[DFT-LDA] α-AgF2 in Pbca, orthorhombic: unit cell volume (12 atoms) = 153.8 Å³
[HSEsol] Tl2Mg12Zn12Te13Se13 in P1, triclinic: unit cell volume (52 atoms) = 1440 Å³
[r2SCAN meta-GGA] pyrite-type SiP2 in Pa-3: unit cell volume (12 atoms) = 187.7 Å³
[HSE06+D3] Hg3CdS4 in I-42m, tetragonal: unit cell volume = 397.1 Å³, number of formula units Z = 2
[HISS] VRu5 in Cmmm, orthorhombic: unit cell volume = 157.4 Å³, number of atoms in the cell = 12
[r2SCAN meta-GGA] AlVC2 in R-3m: unit cell volume (hexagonal axes, Z = 3) = 109.9 Å³, volume per atom = 9.156 Å³
[MACE-MPA-0+D3(BJ) (machine-learned potential)] Ga3Al2PAs4 in R3m, rhombohedral: unit cell volume (hexagonal axes) = 669.1 Å³, number of formula units Z = 3
[r2SCAN meta-GGA] CoMnO3(OH) in Pm, monoclinic: unit cell volume = 55.16 Å³, number of atoms in the cell = 7
[r2SCAN+D3(BJ)] W3Mo2S6Se4 in Cm, monoclinic: unit cell volume (30 atoms) = 569.6 Å³
[LDA+U] Mg4ZnS3Se2 in R3m: unit cell volume (hexagonal axes) = 671.6 Å³, number of formula units Z = 3, volume per atom = 22.39 Å³
[rev-vdW-DF2] AuBPAs in Pmm2, orthorhombic: unit cell volume = 66.39 Å³, number of atoms in the cell = 4, volume per atom = 16.60 Å³
[r2SCAN+rVV10] Sm10Sb3Te3 in P-62m, hexagonal: unit cell volume = 457.1 Å³, number of atoms in the cell = 16
[LDA+U] TiSe2 in P2_1/c, monoclinic: unit cell volume (12 atoms) = 235.5 Å³
[DFT (PBE)] Zn4S3Te in Cm, monoclinic: unit cell volume (16 atoms) = 360.8 Å³, volume per atom = 22.55 Å³
[DFT (PBE)] antiperovskite Ca3SnO: unit cell volume (5 atoms) = 113.3 Å³, volume per atom = 22.65 Å³
[optB88-vdW] HgSb2Se2Cl2 in C2/m, monoclinic: unit cell volume (14 atoms) = 382.7 Å³, volume per atom = 27.33 Å³
[DFT (PBEsol)] A15 Nb3Ge in Pm-3n: unit cell volume = 133.1 Å³, number of formula units Z = 2
[r2SCAN meta-GGA] K2RhF6 in P-3m1: unit cell volume (Z = 1) = 130.4 Å³
[r2SCAN meta-GGA] Ru2VSi in Fm-3m, cubic: unit cell volume (Z = 4) = 205.1 Å³
[r2SCAN meta-GGA] Mn3Fe4 in I4/mmm, tetragonal: unit cell volume (Z = 2) = 176.8 Å³, volume per atom = 12.63 Å³
[r2SCAN meta-GGA] CaBeSiH in P4/nmm, tetragonal: unit cell volume (8 atoms) = 115.5 Å³
[DFT (PBE)] Ru2PtNiGe4 in Pm, monoclinic: unit cell volume (8 atoms) = 120.9 Å³
[r2SCAN meta-GGA] V4W3Mo4 in I4/mmm, tetragonal: unit cell volume (22 atoms) = 325.6 Å³
[r2SCAN+rVV10] FeHfTe in F-43m: unit cell volume = 215.8 Å³, number of atoms in the cell = 12, volume per atom = 17.98 Å³
[r2SCAN meta-GGA] K3Mn4Co4As7 in P4/mmm, tetragonal: unit cell volume = 367.7 Å³, number of formula units Z = 1, volume per atom = 20.43 Å³
[r2SCAN+rVV10] Re2TcO8Cl2 in P-1: unit cell volume = 223.7 Å³, number of atoms in the cell = 13, volume per atom = 17.21 Å³
[r2SCAN+rVV10] Au3SeF in P-1: unit cell volume = 1516 Å³, number of atoms in the cell = 80, volume per atom = 18.95 Å³
[PET-OMat-S (machine-learned potential)] Nb2Pd in I4/mcm: unit cell volume (Z = 4) = 212.5 Å³, volume per atom = 17.71 Å³
[r2SCAN+U] Sr2VMoO6 in P21/c: unit cell volume = 243.2 Å³, number of atoms in the cell = 20
[r2SCAN meta-GGA] In5Al3N8 in C2/m, monoclinic: unit cell volume = 353.1 Å³, number of formula units Z = 2
[PET-OMAD-S (machine-learned potential)] Cd7S5Se2 in I-4m2: unit cell volume = 718.7 Å³, number of formula units Z = 2, volume per atom = 25.67 Å³
[MACE-MPA-0 (machine-learned potential)] Ga7AlP8 in P-4m2, tetragonal: unit cell volume (16 atoms) = 333.9 Å³